Simulation summary

Within HSE06+D3, Rb2CdPb in Cmcm is found to have a Heyd–Scuseria–Ernzerhof (HSE06) bulk modulus B of 15 GPa, a G_HSE06 of 8 GPa, a HSE06 Young's modulus of 21 GPa, an average sound speed v_avg of 1.4 km/s and a G_min of 4.7 GPa.

Within hybrid DFT (HSE06), Ga4SnSb2Te in I-42m is found to have a Heyd–Scuseria–Ernzerhof (HSE06) bulk modulus B of 48.6 GPa, a G_HSE06 of 31 GPa and a HSE06 Young's modulus of 77 GPa.

chalcopyrite Ga0.5Al0.5N was studied in hybrid DFT (HSE06), where its Heyd–Scuseria–Ernzerhof (HSE06) bulk modulus B equals 205 GPa, its G_HSE06 equals 122 GPa and its HSE06 Young's modulus equals 305 GPa.

MgBe6C2N2 in R-3m was studied in hybrid DFT (HSE06), where its Heyd–Scuseria–Ernzerhof (HSE06) bulk modulus B equals 204 GPa, its G_HSE06 equals 207 GPa and its HSE06 Young's modulus equals 465 GPa.

wurtzite CdTe in P63mc was studied in HSE06+D3, where its Heyd–Scuseria–Ernzerhof (HSE06) bulk modulus B equals 46 GPa, its G_HSE06 equals 13 GPa, its HSE06 Young's modulus equals 37 GPa, its average sound speed v_avg equals 1.693 km/s and its G_min equals 11.2 GPa. In experiments on CdTe (F-43m), the shear modulus is 14.2 GPa. In experiments on CdTe (zincblende, F-43m), the bulk modulus is 42 GPa and the Young's modulus is 37 GPa.

Within hybrid DFT (HSE06), CuV2O6 in P-1 (remark: relaxed again to a volume 8% larger than its try's) is found to have a Heyd–Scuseria–Ernzerhof (HSE06) bulk modulus B of 43 GPa, a G_HSE06 of 31 GPa and a HSE06 Young's modulus of 76 GPa.